Calculated properties

Within DFT (r2SCAN), Mo<sub>3</sub>Si<sub>4</sub>Tm<sub>2</sub> (#14) is found to have a real part of the dielectric function at 633 nm of 6.9 and an imaginary dielectric function ε<sub>2</sub>(633 nm) of 19.

Within DFT (r2SCAN), Sc4P3S (Pm-3m) is found to have an average Bader charge of Sc of 1.70 e, an average Bader charge of P of -1.78 e and an average Bader charge of S of -1.48 e.

Ag<sub>2</sub>F<sub>8</sub>Mn (#164) was studied in hybrid DFT (HSE06), where its calculated bandgap energy equals 2.45 eV.

Within r²SCAN+rVV10 with HSE06 band edges, the ZrSiSe (001) (P4/nmm)/Sc<sub>2</sub>S<sub>3</sub> (001) (Fddd) interface (remark: this method failed a lab check: a barrier's change between two metals on one substrate) is found to have a Schottky barrier height for electrons of 0.94 eV and a Schottky barrier height for holes of 0.99 eV.

Within DFT-LDA, MoN<sub>2</sub>Zn(11-20) (#194) (5.8 Å thick) (remark: doubtful: it includes the strain energy of another functional's geometry) is found to have a specific surface energy of 2.92 J m-2.

Within hybrid DFT (HSE06), TiVZn<sub>4</sub> (#123) is found to have a volume of 14.4 Å³/atom.

CoH<sub>8</sub>Mg<sub>2</sub>Sr (#164) was studied in hybrid DFT (HSE06), where its calculated bandgap energy equals 0.00 eV.

kesterite-type CZTSe was studied in r²SCAN + spin-orbit coupling (remark: The undoped crystal's own electrons and holes change the coefficient by 10 μV/K or more up to 10¹⁹ per cm³ at 300 K, up to 10²⁰ at 600 K and up to 10²⁰ at 900 K, and the second set's often at heavier doping and lower temperature too. Those values, of which some even have their sign reversed, hang on the gap, and on giving electrons and holes the same relaxation time. r2SCAN usually makes a gap too narrow. HSE06 gives these bands a gap of 0.75 eV), where its undoped electrical conductivity over relaxation time at 300 K equals 0.28 ×10¹⁸ per Ω m s, its undoped electrical conductivity over relaxation time at 600 K equals 1.1 ×10¹⁸ per Ω m s and its undoped electrical conductivity over relaxation time at 900 K equals 2.4 ×10¹⁸ per Ω m s.

Within DFT (r2SCAN), Sc3Ta2WC6 (C2/m) is found to have a real part of the dielectric function at 633 nm of 4.8 and an imaginary dielectric function ε<sub>2</sub>(633 nm) of 17.

Within r²SCAN with HSE06 band edges, a-ZrO<sub>2</sub> with a crystalline Pt<sub>3</sub>Ag metal gate, with 2 O/nm² at the interface (remark: a learned potential made the glass; doubtful) is found to have a Schottky barrier height for holes of 2.251 eV.

Within DFT (r2SCAN), FeV<sub>4</sub>W<sub>3</sub> (#123) is found to have a DOS(E<sub>F</sub>) (with SOC) of 0.53 per eV per atom and a cohesive energy with SOC of 5.80 eV per atom.

I<sub>6</sub>InNaSr<sub>2</sub> (#146) was studied in r²SCAN+rVV10, where its Bader volume averaged over Na sites equals 10.4 Å³, its Bader volume averaged over Sr sites equals 20.7 Å³, its Bader volume averaged over In sites equals 32.3 Å³ and its Bader volume averaged over I sites equals 57.3 Å³.